## orthorhombic Sc2Rh5B4 in Fmmm
DFT (r2SCAN) results
CIE 1976 lightness: 78
redness (a*): 0.00
CIELAB b* (+ yellow, − blue): 8
CIELAB chroma C*: 8

## L21 Ru2VGe
DFT (r2SCAN) results
CIE 1976 lightness: 80
redness (a*): -1
CIELAB b* (+ yellow, − blue): -1
CIELAB chroma C*: 2

## cubic EuPb3 in Pm-3m
DFT (r2SCAN) results
CIE 1976 lightness: 91
redness (a*): 1
CIELAB b* (+ yellow, − blue): 3
CIELAB chroma C*: 3

## tetragonal Ba2Pt4Sn3Bi in P-4m2
DFT (r2SCAN) results
CIE 1976 lightness: 81
redness (a*): -2
CIELAB b* (+ yellow, − blue): 17
CIELAB chroma C*: 17

## orthorhombic Ba3PtAu2 in Cmmm
DFT (r2SCAN) results
CIE 1976 lightness: 66
redness (a*): -7
CIELAB b* (+ yellow, − blue): -4
CIELAB chroma C*: 8

## monoclinic Ba3Au4Sb2 in C2/m
r²SCAN+rVV10 results
CIE 1976 lightness: 75
redness (a*): -6
CIELAB b* (+ yellow, − blue): 6
CIELAB chroma C*: 9

## tetragonal LaBi2Cu2O4Se2 in I4/mmm
r²SCAN+rVV10 results
CIE 1976 lightness: 57
redness (a*): -1
CIELAB b* (+ yellow, − blue): 2
CIELAB chroma C*: 3

## orthorhombic LaY2P3 in Immm
DFT (r2SCAN) results
CIE 1976 lightness: 64
redness (a*): 2
CIELAB b* (+ yellow, − blue): 0.00
CIELAB chroma C*: 2

## monoclinic Mg3Sc4S8 in C2/m
DFT (r2SCAN) results
CIE 1976 lightness: 40
redness (a*): -1
CIELAB b* (+ yellow, − blue): -15
CIELAB chroma C*: 15

## orthorhombic Ti6PdC4 in Cmcm
DFT (r2SCAN) results
CIE 1976 lightness: 73
redness (a*): 0.00
CIELAB b* (+ yellow, − blue): -1
CIELAB chroma C*: 1

## hexagonal Hf3Ru3SiP2 in P-62m
DFT (r2SCAN) results
CIE 1976 lightness: 78
redness (a*): -3
CIELAB b* (+ yellow, − blue): 3
CIELAB chroma C*: 4

## La5Cu4Ag in P4/mmm
DFT (r2SCAN) results
CIE 1976 lightness: 77
redness (a*): -2
CIELAB b* (+ yellow, − blue): -1
CIELAB chroma C*: 2

## TaAl10 in Fd-3m
DFT (r2SCAN) results
CIE 1976 lightness: 84
redness (a*): 1
CIELAB b* (+ yellow, − blue): -1
CIELAB chroma C*: 1

## tetragonal CrRhPt2 in I4/mmm
DFT (r2SCAN) results
CIE 1976 lightness: 85
redness (a*): 1
CIELAB b* (+ yellow, − blue): 3
CIELAB chroma C*: 3

## orthorhombic BaAu2In2 in Pnma
DFT (r2SCAN) results
CIE 1976 lightness: 80
redness (a*): 6
CIELAB b* (+ yellow, − blue): 8
CIELAB chroma C*: 10

## rhombohedral BaY2Rh9 in R-3m
DFT (r2SCAN) results
CIE 1976 lightness: 86
redness (a*): 0.00
CIELAB b* (+ yellow, − blue): 6
CIELAB chroma C*: 6

## tetragonal SrMgPt2Al in I-4m2
DFT (r2SCAN) results
CIE 1976 lightness: 81
redness (a*): -1
CIELAB b* (+ yellow, − blue): 13
CIELAB chroma C*: 13

## orthorhombic LaAu2Zn in Cmcm
DFT (r2SCAN) results
CIE 1976 lightness: 83
redness (a*): -2
CIELAB b* (+ yellow, − blue): 10
CIELAB chroma C*: 10

## monoclinic Y3In2Al2 in C2/m
DFT (r2SCAN) results
CIE 1976 lightness: 75
redness (a*): 2
CIELAB b* (+ yellow, − blue): 4
CIELAB chroma C*: 4

## FeCo3 in Imma
DFT (r2SCAN) results
CIE 1976 lightness: 77
redness (a*): -1
CIELAB b* (+ yellow, − blue): -1
CIELAB chroma C*: 1

## cubic Mg6Ni7Al16 in Fm-3m
DFT (r2SCAN) results
CIE 1976 lightness: 83
redness (a*): 0.00
CIELAB b* (+ yellow, − blue): 4
CIELAB chroma C*: 4

## orthorhombic CaMg4Ag2 in Cmmm
DFT (r2SCAN) results
CIE 1976 lightness: 92
redness (a*): 0.00
CIELAB b* (+ yellow, − blue): 4
CIELAB chroma C*: 4

## La3PdN in Pnma
DFT (r2SCAN) results
CIE 1976 lightness: 73
redness (a*): -1
CIELAB b* (+ yellow, − blue): 13
CIELAB chroma C*: 14

## orthorhombic Y4GeSiC in Cmcm
DFT (r2SCAN) results
CIE 1976 lightness: 74
redness (a*): -2
CIELAB b* (+ yellow, − blue): 6
CIELAB chroma C*: 7